Simulation summary

Task: estimate the HSE06 result for an oxygen vacancy in a-Nb28.57O71.43 (averaged over sites) (remark: this method failed its lab check; a learned potential made the glass; only 2 of 6 sites gave a value).
Answer: effective correlation energy U (charge +1) -0.10 eV

Q: What does HSE06 give for boron in an interstitial position in a-La20Al20O60 (averaged over sites) (remark: this method failed its lab check; a learned potential made the glass)?
A: The effective correlation energy U (charge +2) is -0.74 eV.

Task: estimate the HSE06 result for Al vacancy in amorphous Al3O3N (mean over sites) (remark: this method failed its lab check in oxides; a learned potential made the glass).
Answer: effective correlation energy U (charge -2) 0.64 eV

Q: What does HSE06 give for hafnium-site tellurium in a-Hf16.67Si16.67O66.67 (averaged over sites) (remark: this method failed its lab check; a learned potential made the glass)?
A: The effective correlation energy U (charge +1) is -0.60 eV and the effective correlation energy U (charge 0) is 3.41 eV.

Task: estimate the HSE06 result for copper in an interstitial position in a-Sr20Ti20O60 (averaged over sites) (remark: this method failed its lab check; a learned potential made the glass).
Answer: effective correlation energy U (charge +2) 1.44 eV

Task: estimate the HSE06 result for an aluminum interstitial in a-Al25Hf12.5O62.5 (averaged over sites) (remark: this method failed its lab check; a learned potential made the glass).
Answer: effective correlation energy U (charge +2) -0.38 eV

Q: What does HSE06 give for oxygen-site nitrogen in a-Zr16.67Si16.67O66.67 (averaged over sites) (remark: this method failed its lab check; a learned potential made the glass)?
A: The effective correlation energy U (charge 0) is 0.20 eV.

Task: estimate the HSE06 result for nitrogen-site bromine in a-Si42.86N57.14 (at.%) (averaged over sites) (remark: this method failed its lab check in oxides; a learned potential made the glass; only 1 of 6 sites gave a value).
Answer: effective correlation energy U (charge +1) -1.78 eV

Task: estimate the HSE06 result for aluminum-site tantalum in a-Al50N50 (averaged over sites) (remark: this method failed its lab check in oxides; a learned potential made the glass; only 3 of 6 sites gave a value).
Answer: effective correlation energy U (charge 0) 0.72 eV